First-principles data

DFT-HSE06 predicts that Na3PuO4(OH)2 in Fdd2 has a calculated direct gap E<sub>g</sub>^dir of 3.76 eV. r2SCAN+U gives trigonal Cl6 Mg1 Rb1 U1 in #163 a magnitude of the spin contribution to the uranium magnetic moment in the presence of SOC of 2.61 μ_B and a net spin moment μ<sub>S</sub> from a spin-orbit calculation of 2.90 μB per formula unit. DFT-r2SCAN gives tetragonal Ba2 P1 Pd5 in #107 a mean net atomic charge of Ba from Bader analysis of 1.27 e, a mean net atomic charge of Pd from Bader analysis of -0.45 e and a mean net atomic charge of P from Bader analysis of -0.28 e. r2SCAN+SOC predicts that holes in GaGeTe in R-3m (remark: The undoped crystal's own electrons and holes change the coefficient by 10 μV/K or more up to 10¹⁸ per cm³ at 600 K and up to 10¹⁹ at 900 K, and the second set's often at heavier doping and lower temperature too. Those values, of which some even have their sign reversed, hang on the gap, and on giving electrons and holes the same relaxation time. r2SCAN usually makes a gap too narrow. HSE06 gives these bands a gap of 0.80 eV) has a Seebeck coefficient S at T = 900 K and doping concentration 1e+18 cm⁻³ of -17 μV K⁻¹, a Seebeck coefficient S at T = 900 K and doping concentration 1e+19 cm⁻³ of 247 μV K⁻¹ and a Seebeck coefficient S at T = 900 K and doping concentration 1e+20 cm⁻³ of 134 μV K⁻¹. r2SCAN+rVV10 predicts that ZnAs2 in P21/c has a bulk modulus B of 63 GPa. Experiment gives it a bulk modulus of 56 GPa. HSE03+SOC gives rhombohedral Cu1 Hf1 Li3 Zn1 in #160 a near-Fermi-level density of states (DOS, window half-width ≈ 0.2 eV) of 0.187 states/eV per atom. DFT-r2SCAN gives tetragonal Mo6 W1 in #139 an electronic DOS at the Fermi energy of 0.56 per eV per atom. r2SCAN+rVV10 predicts that monoclinic Pm2 Se6 Tl3 Tm1 in #12 has a mean atomic volume of 29 Å³/atom. r2SCAN+rVV10 gives orthorhombic Ba4 In1 O2 in #46 a C<sub>11</sub> of 51.4 GPa, a C<sub>12</sub> of 16.6 GPa, a C<sub>13</sub> of 9.3 GPa, a C<sub>22</sub> of 56.5 GPa, a C<sub>23</sub> of 24.3 GPa and a C<sub>33</sub> of 41.2 GPa. derived from HSE06 and from an estimate of the branch point (r2SCAN+rVV10) predicts that zinc-blende GaP in F-43m has a shifted CNL position E<sub>CNL</sub> − E<sub>C</sub> of -1.600 eV. DFT-r2SCAN predicts that Sr2Bi2O5 in P21/m (at 600 K) has a lattice thermal conductivity along the a axis of 1.2 W/m-K, a lattice thermal conductivity along the b axis of 1.9 W/m-K and a κ<sub>lat</sub> (c axis) of 1.9 W/m-K. DFT-PBEsol predicts that rhombohedral Br6 In2 Na1 Y1 in #146 (+3.6% shear strain between [0001] and [11-20]) (remark: without LO-TO splitting) has a highest Γ-point phonon frequency of 190 1/cm. r2SCAN+U predicts that rhombohedral Ca1 Co1 O6 Sr3 in #167 has an E_above_hull of 0.0 meV atom⁻¹ and a crystal density of 5.06 g/cm³. r2SCAN+SOC predicts that p-type conduction in monoclinic C<sub>6</sub>H<sub>15</sub>NO<sub>8</sub> in #4 (remark: The holes are so heavy that they may hop rather than move in bands, which the calculation assumes) has a Seebeck coefficient S at room temperature and doping concentration 1e+18 cm⁻³ of 770 μV K⁻¹, a Seebeck coefficient S at room temperature and doping concentration 1e+19 cm⁻³ of 571 μV K⁻¹, a Seebeck coefficient S at room temperature and doping concentration 1e+20 cm⁻³ of 372 μV K⁻¹ and a Seebeck coefficient S at room temperature and doping concentration 1e+21 cm⁻³ of 167 μV K⁻¹. r2SCAN with HSE06 band edges gives silicon on the phosphorus site (Si<sub>P</sub>) in tetragonal Ba1 Ge2 P2 in #105 (in the growth that favours it most) a formation energy in the 0 charge state with the Fermi level at the valence band maximum of 1.87 eV and a formation energy in the -1 charge state with the Fermi level at the valence band maximum of 2.43 eV. DFT-r2SCAN predicts that hexagonal B1 Ca1 Ni3 Pt1 in #191 has a magnitude of the B quadrupole coupling constant of 0.477 MHz and a frequency of the uppermost B NQR line of 0.238 MHz.